Calculated properties

formula, symmetry, system, theory, remark, result
ZrSc2PtO6, Cm, -, r2SCAN, -, calculated minimum vertical gap between the valence and conduction bands 1.80 eV
Y8CP3Te4, R-3m, -, r2SCAN+rVV10, -, Fermi-level density of states 0.35 per eV per atom
(010)-oriented Li3K2Br5 surface, C2/m, 8.4-Å-thick slab, r2SCAN+D4, -, surface electron affinity 1.49 eV
ZnCd2MgS4, P-42m, -, PBEsol, -, hole effective mass (harmonic mean over directions) 0.400 m₀; Hill shear modulus 20.69 GPa; Hill Young's modulus E_H 56.04 GPa; C11 80.84 GPa; C12 55.96 GPa
WPt2O5, R-3m, -, r2SCAN, the magnetic order is undecided, largest local moment 0.36 μB; magnetic polarization J 0.07 T; absolute DOS spin polarization at E_F 14 %
Al4Mo2Sc, I4/mmm, "neutral V_Mo center, 28-atom supercell, referenced to the pure elements", vdW-DF, doubtful: it includes the strain energy of another functional's geometry, formation enthalpy 1.47 eV
CoS2O6F2, P-3, -, r2SCAN+U+rVV10, -, S quadrupolar coupling constant C_Q (absolute value) 13.4 MHz; highest zero-field quadrupole resonance frequency of the S nuclei 6.70 MHz; electric field gradient V_zz at O 13.7 ×10²¹ V/m²; asymmetry parameter of the electric field gradient at O 0.17; O quadrupolar coupling constant C_Q (absolute value) 8.49 MHz; highest zero-field quadrupole resonance frequency of the O nuclei 2.53 MHz
LaAgGa2, Cmcm, -, r2SCAN, -, L* 81; CIELAB red-green coordinate a* -2; CIELAB yellow-blue coordinate b* 5; CIELAB chroma C* 5
PdNi2Pt4Fe, Pm, -, SevenNet-0 (machine-learned potential), -, bulk elastic modulus 229 GPa
BaCa2Ge2, P21/m, -, r2SCAN, -, "ε″ (interband, 0.5 eV) 3.0; ε″ (interband, 0.75 eV) 2.8; ε″ (interband, 1 eV) 2.4; ε″ (interband, 1.25 eV) 4.7; ε″ (interband, 1.5 eV) 8.5; ε″ (interband, 2 eV) 14"
YClBr2, C2/m, "(001) biaxial strain, ε = +1.5%", HSE06+D3, -, lowest zone-center optical phonon frequency (negative if imaginary) 38.51 cm^-1
monoclinic ZrO2, -, Al_Zr-Al_Zr, HSE06, the host may rearrange around Al_Zr–Al_Zr(+1); a lower state of Al_Zr–Al_Zr(+1) may be missing; shallow levels aren't counted, highest thermodynamically stable charge state 1 e
ZnLi2SiO4, Pmn2_1, -, r2SCAN, -, electronic contribution to the dielectric constant 2.86; minimum optical phonon frequency at q = 0 112 cm^-1; highest phonon frequency at Γ with the non-analytical term correction 993 cm^-1; mean infrared-active phonon frequency 353 cm^-1
CuICl, P-1, -, r2SCAN+rVV10, -, valence band DOS mass 5.1 m₀; valence band effective density of states N_v at 300 K 2.9e+20 cm⁻³; energy offset ΔE to the next same-spin valence band 0.02 eV
MnMo4SiB2, I4/mcm, -, r2SCAN, -, 2p-projected electron count per B site in the occupied bands 2.5; centre of gravity of the occupied B 2p states with respect to the Fermi energy -4.43 eV
TlLiCl2, Cmcm, "biaxially strained by +3% in the (010) plane, cell otherwise fixed", PBEsol, without LO-TO splitting, highest phonon wavenumber at q = 0 (without LO–TO splitting) 340 cm^-1
HfZrPd2Cu2In2, P-4m2, -, r2SCAN, -, reflectivity for light of wavelength 450 nm 38 %; reflectivity for light of wavelength 550 nm 40 %; reflectivity for light of wavelength 633 nm 49 %; reflectivity for light of wavelength 650 nm 51 %
Zr2La, Cmcm, -, r2SCAN, -, shear modulus 24.4 GPa; modulus of elasticity in tension 64.1 GPa; transverse contraction ratio 0.31; mass density 6.42 g/cc; B 55.9 GPa; universal anisotropy index (5G_V/G_R + K_V/K_R − 6) 1.5
BiSbTe3, P2/m, "interstitial Te, in the growth that favours it most", r2SCAN+rVV10 with HSE06 band edges, -, defect formation energy at the valence band maximum (q = -2) 3.25 eV
UY2CeO8, Pmmm, -, r2SCAN, -, average Bader volume of Ce 14.9 Å³; average Bader volume of Y 11.8 Å³; average Bader volume of U 13.7 Å³; average Bader volume of O 12.5 Å³
Rb4CeO4, P-1, -, r2SCAN, -, convex hull distance ΔE_hull 0.0 meV/atom; energy of cohesion 4.11 eV/atom; mass density 4.11 g/cc
(0001)-oriented GaIn2Mg3Ca3 surface, P-62m, "terminated by Mg3In2 over Ca3Ga and, on the other side, terminated by Ca3Ga over Mg3In2", r2SCAN, -, mean E_surf 0.83 J m-2; average isotropic surface stress (positive = tensile) 0.3 N/m
C2H10CdCl4N2, P21/c, "(100) surface, ending in half a plane of Cd over Cl", r2SCAN+rVV10, -, filled surface-state position with respect to the VB maximum 0.12 eV; isotropic surface stress f (tensile positive) 0.2 N/m
vertical GaS/SnSb2Te4 heterostructure of monolayers, -, -, r2SCAN+rVV10, -, adhesion energy 13.39 meV Å⁻²; interlayer spacing 3.542 Å; interlayer dipole step 0.011 eV
CaBa2SeO6, Fm-3m, 300 K, r2SCAN, -, median phonon MFP for thermal transport 44 nm; median heat-carrier speed 2.9 km/s; median relaxation time of heat-carrying phonons 12 ps
Np3LiK4O12, Im-3m, -, r2SCAN, -, electron density-of-states effective mass 28 m₀; conduction band effective density of states N_c at 300 K 3.8e+21 cm⁻³; energy offset of the next same-spin conduction band 0.48 eV; valence band DOS mass 30 m₀; valence band effective density of states N_v at 300 K 4.1e+21 cm⁻³; energy offset ΔE to the next same-spin valence band 0.73 eV
ScTiRu2, Fm-3m, (110) surface, r2SCAN, -, WF 4.19 eV
chalcopyrite InAgTe2, -, Ni_In center, r2SCAN+rVV10 with HSE06 band edges, -, luminescence band width at 300 K for capture of an electron by the defect with charge 0 0.20 eV
ZrScN2, R-3m, -, LDA, -, "near-Fermi-level density of states (DOS, window half-width ≈ 0.2 eV) 0.246 states/eV per atom; ⟨v_F⟩ 8.076 10⁵ m/s"
VIn2ZnO6, P1, "N_O center (site 3 of 6), on 1 of 18 sublattice sites", r2SCAN, -, calculated E_gap (HOMO-LUMO) 0.798 eV
C6H4AgN3O3, P-1, -, r2SCAN+rVV10, -, elastic stiffness C44 32.5 GPa; elastic stiffness C55 19.5 GPa; elastic stiffness C66 18.5 GPa; elastic stiffness C14 -4.2 GPa; elastic stiffness C15 16.0 GPa; elastic stiffness C16 -7.4 GPa
Fe4Mn3LaO12, Im-3, -, r2SCAN+U, -, mean atomic volume 10.5 Å³ per atom